Calculated properties

derived from displacements and Berry phases for the dielectric response (r2SCAN+U) predicts that FeScF5 (C2/c) has an ω_min of the polar optical modes of 92 cm⁻¹.
derived from displacements and Berry phases for the dielectric response (r2SCAN+U) predicts that orthorhombic SrCu₂O₃ (#65) has an ω_min of the polar optical modes of 122 cm⁻¹.